Ba13Mg2 (space group P-1) was studied in r2SCAN meta-GGA, where its cell volume V (15 atoms) equals 912.2 Å³. monoclinic Al4P3As (space group Cm) was studied in GFN1-xTB (tight binding), where its cell volume V equals 342.9 Å³ and its number of formula units Z equals 2.